DFT results

| Formula | Space group | System | Method | Remark | Result |
|---|---|---|---|---|---|
| orthorhombic YbPrS3 | Cmcm | at T = 600 K | r²SCAN | - | frequency below which heat is carried (50%) 48 cm-1; frequency below which heat is carried (90%) 125 cm-1 |
| LaAu6Al | P4/mmm | - | r²SCAN | - | calculated band gap 0.00 eV |
| Ca2Bi2Se5 | P-3m1 | Bi vacancy | r2SCAN+rVV10 with HSE06 band edges | further charges may be stable | transition level above valence band (+1/-3) 0.54 eV; transition level below conduction band (+1/-3) 0.90 eV |
| triclinic C16H11MnN4O3 | P-1 | - | r2SCAN+rVV10 | - | energy above hull 294 meV/atom; cohesive energy 5.27 eV/atom; density 1.74 g/cm³ |
| SrRh2B2 | Fddd | - | PBEsol | - | formation energy -0.55 eV/atom |
| tetragonal Hg2SiS4 | I-4 | - | r²SCAN | - | volume 23.3 Å³/atom |
| trigonal MnSrSeO6 | P312 | at T = 600 K | r2SCAN+U | - | lattice thermal conductivity within one 100 nm grain (a) 5.6 W/(m K); lattice thermal conductivity within one 100 nm grain (b) 5.6 W/(m K); lattice thermal conductivity within one 100 nm grain (c) 2.4 W/(m K) |
| tetragonal Cd2RbCsP2 | P4mm | - | PBEsol0+SOC | - | volume 27.7 Å³/atom |
| orthorhombic YGe2 | Cmmm | (110) slab, Ge termination above Ge and Ge and, on the other side, Ge termination above Y | r²SCAN | - | mean surface energy 1.05 J/m²; mean tensile surface stress averaged over directions 0.4 N/m |
| amorphous Al0.73Si0.27O0.702N0.622 | - | - | r2SCAN+rVV10 | a learned potential made the glass | density 3.097 g/cm³; Young's modulus 195.969 GPa; mean coordination of the cations 4.266; mean bond length 1.815 Å; formation energy -2.208 eV/atom |
| tetragonal PdRh9V2 | P4/mmm | - | r²SCAN | - | shear modulus 147 GPa; Young's modulus 373 GPa; Poisson ratio 0.27; density 11.5 g/cm³; hydrostatic bulk modulus 267 GPa; universal anisotropy index 0.40 |
| tetragonal Al8Cu4Np | I4/mmm | (101) slab, NpCu2Al2 termination above Al | r²SCAN | - | work function 3.95 eV |
| anti-Ruddlesden-Popper Ca4Sb2O | - | - | r2SCAN+SOC | - | r2SCAN gap with the coupling 1.07 eV |
| rhombohedral Ni3Ge4 | R-3m | at the lattice parameters of Ir3Ge4 | PBEsol | - | density of states within about 0.2 eV of the Fermi level 0.529 states/eV per atom |
| Ta33Ni7Si8 | I422 | neutral Ta vacancy | r²SCAN | - | change of the net moment by a vacancy 0.00 μB |
| orthorhombic FeCr2Ge | Ama2 | - | r²SCAN | - | resistivity times mean free path along worst axis 28.2 ×10⁻¹⁶ Ω m² |
| tetragonal AlNi2Pd | P4/mmm | uniaxial ε_[001] = -1.5%, ε⊥ = 0 | r²SCAN | - | lowest optical phonon at the zone centre (negative if imaginary) 160.1 cm⁻¹ |
| SrPt2Al5 | Immm | - | r²SCAN | - | states at Fermi level with spin-orbit coupling 0.30 per eV per atom |
| Zr6RuC | P-1 | - | r²SCAN | - | formation energy -0.37 eV/atom |
| Ag3Ga7 | C2/m | - | r²SCAN | - | mean Bader basin volume (Ag) 18.7 Å³; mean Bader basin volume (Ga) 17.0 Å³ |
| hexagonal Ga3RhTa2 | P63/mmc | - | r²SCAN | - | plasma frequency 3.15 eV; rms Fermi velocity 3.36 ×10⁵ m/s; resistivity times mean free path 18.1 ×10⁻¹⁶ Ω m²; lowest plasma frequency 2.84 eV; highest plasma frequency 3.70 eV; resistivity times mean free path along best axis 12.9 ×10⁻¹⁶ Ω m² |
| hexagonal Zn2Sc | P63/mmc | (0001) slab | r²SCAN | - | surface energy 1.51 J/m2 |
| hexagonal MnZr3Sc3Sb2 | P-62m | - | r²SCAN | metallic, and in good metals electrons carry most of the heat | bulk over shear modulus 2.02; longitudinal sound speed 4.74 km/s; transverse sound speed 2.59 km/s; mean sound speed 2.89 km/s; Debye temperature 304 K; minimum lattice thermal conductivity 0.69 W/(m K) |
| tetragonal CuNi2Hf2 | P4/mbm | - | r²SCAN | - | calculated band gap with spin-orbit coupling 0.00 eV |